DFT results

r²SCAN run on orthorhombic Sc2RuP (Amm2) finished: resistivity times mean free path along worst axis = 28.5 ×10⁻¹⁶ Ω m²